First-principles data

Formula & Space group & System & Method & Remark & Result & observed \\
\hline
V2Co2GaSb & I-42d & - & r²SCAN & - & shear modulus 80.2 GPa; Young's modulus of elasticity 208 GPa; ν 0.30; density ρ 7.66 g/cc; bulk modulus 172 GPa; A^U 0.05 & - \\
TmPdGa$_{2}$ & Cmcm & - & r²SCAN & - & Im ε$_{inter}$ at ħω = 0.5 eV 37; Im ε$_{inter}$ at ħω = 0.75 eV 26; Im ε$_{inter}$ at ħω = 1 eV 27; Im ε$_{inter}$ at ħω = 1.25 eV 32; Im ε$_{inter}$ at ħω = 1.5 eV 24; Im ε$_{inter}$ at ħω = 2 eV 18 & - \\
Na2NpTiS4 & P2/m & - & r²SCAN & - & magnitude of m$_{s}$(Np) with SOC 3.14 μ_B; magnitude of m$_{s}$(Ti) with SOC 1.14 μ_B & - \\
Cs$_{2}$RbLuF$_{6}$ & Fm-3m & - & r²SCAN & - & B/G 2.57; longitudinal acoustic velocity 3.23 km/s; v$_{t}$ 1.64 km/s; mean sound velocity v$_{m}$ 1.83 km/s; Debye temperature θ$_{D}$ 195 K; minimum lattice thermal conductivity 0.46 W/mK & - \\
Si6Sb3As & R3m & - & HSE06+D3 & - & cell volume per atom 24.1 Å^3/atom & - \\
CoGa(110) with a ScSb(100) overlayer & - & - & r2SCAN+rVV10 & - & work of separation 1.83 J m-2; minimum interfacial distance 2.53 Å; contact potential -0.765 eV & - \\
NaFeO$_{3}$ & R-3 & - & r2SCAN+U & - & energy offset ΔE to the next same-spin valence band 0.18 eV & - \\
Mg$_{5}$HfIr$_{6}$ & Cmmm & - & r²SCAN & - & CIELAB lightness 77; redness (a*) -1; CIELAB b* 2; CIELAB chroma C* 2 & - \\
Pd$_{4}$SnSb$_{12}$ & Im-3 & - & r2SCAN+rVV10 & - & cell volume per atom 25.1 Å^3/atom & - \\
Pt$_{4}$Si (113) & P4/nmm & 2 Pt termination above Si & r²SCAN & - & out-of-plane displacement of outer platinum atoms (positive away from the slab centre) -0.17 Å & - \\
HfMnRuRh & F-43m & - & r²SCAN & - & 11 component of the elastic stiffness tensor in Voigt notation 295 GPa; 12 component of the elastic stiffness tensor in Voigt notation 138 GPa; 44 component of the elastic stiffness tensor in Voigt notation 94.6 GPa & - \\
Cu$_{2}$FeAlO$_{4}$ & P-3m1 & - & r²SCAN & - & magnetic moment per atom 0.62 μB per atom & - \\
AgAlTe$_{2}$(103) with a NiAl(110) overlayer, fit 4 & - & - & r2SCAN+rVV10 & this method failed a lab check: work of separation & work of separation 1.28 J m-2 & - \\
Th$_{4}$CdGa$_{3}$ & Imm2 & - & r²SCAN & - & largest atomic magnetic moment 0.20 μ_B; magnetisation μ$_{0M}$ 0.07 T; magnitude of the spin polarization at the Fermi level 16 %; energy of the lowest non-ferromagnetic order relative to the ferromagnetic state 47 meV per magnetic atom & - \\
Pd$_{2}$CuAl$_{3}$ & P-3m1 & - & r²SCAN & metallic, and in good metals electrons carry most of the heat & carrier thermal conductivity at 300 K according to the Wiedemann–Franz law 100 W/mK; B/G 2.66; longitudinal acoustic velocity 5.80 km/s; v$_{t}$ 2.90 km/s; mean sound velocity v$_{m}$ 3.26 km/s; Debye temperature θ$_{D}$ 404 K; minimum lattice thermal conductivity 1.1 W/mK & - \\
PdZrF6 & Fm-3m & (10-11) surface & r²SCAN & - & surface energy γ 0.44 J m-2 & - \\
La$_{2}$Ni$_{2}$SbP & P-6m2 & - & r²SCAN & - & mean La Bader volume 21.9 Å3; mean Ni Bader volume 17.2 Å3; mean Sb Bader volume 28.2 Å3; mean P Bader volume 23.4 Å3 & - \\
AlN & F-43m & - & r²SCAN & - & average electron effective mass 0.38 m_e & - \\
Zr4CoRh3 & Pm & - & r²SCAN & - & shear modulus 47.7 GPa; Young's modulus of elasticity 130 GPa; ν 0.36; density ρ 8.61 g/cc; bulk modulus 152 GPa; A^U 0.43 & - \\
Zn$_{5}$Cu$_{4}$ & I4/mmm & - & SG4 & - & DOS near E$_{F}$ (about ±0.2 eV) 0.215 states/eV per atom & - \\
V$_{6}$O$_{13}$ & C2/m & - & PBE0 & - & isotropic shear modulus 74.5 GPa; Young's modulus of a randomly oriented polycrystal 196 GPa; isotropic Poisson's ratio 0.313; elastic tensor component C$_{11}$ 307 GPa; elastic tensor component C$_{12}$ 141 GPa; elastic tensor component C$_{13}$ 92.4 GPa & - \\
NiAs-type BaO & P6$_{3}$/mmc & (11-20) in-plane biaxial strain of -2.4%, no out-of-plane cell relaxation & GW (G0W0@PBEsol) & - & photon energy at which the absorption coefficient reaches 10 μm⁻¹ 4.929 eV; spectral reflectance at 589 nm 12.13 %; real part of the complex refractive index at 589 nm 2.069; extinction coefficient k at 589 nm 0.000; real part of the complex refractive index at 193 nm 2.353; extinction coefficient k at 193 nm 0.816 & unstrained BaO (Fm-3m): refractive index = 1.98 (at 589.3 nm, 293 K) \\
AuS & C2/m & electron transport & r2SCAN+SOC & The undoped crystal's own electrons and holes change the coefficient by 10 μV/K or more up to 10¹⁸ per cm³ at 600 K and up to 10¹⁹ at 900 K, and the second set's often at heavier doping and lower temperature too. Those values hang on the gap, and on giving electrons and holes the same relaxation time. r2SCAN usually makes a gap too narrow. HSE06 gives these bands a gap of 1.00 eV & maximum power factor divided by relaxation time at 300 K 12 ×10¹⁰ W/(m K² s); maximum power factor divided by relaxation time at 600 K 28 ×10¹⁰ W/(m K² s); maximum power factor divided by relaxation time at 900 K 47 ×10¹⁰ W/(m K² s) & - \\
BaGaSiF & P4/nmm & same cell size and shape as BaAlSiF & r2SCAN+D3(BJ)-ATM+SOC & doubtful & DOS near E$_{F}$ (about ±0.2 eV) 0.094 states/eV per atom & - \\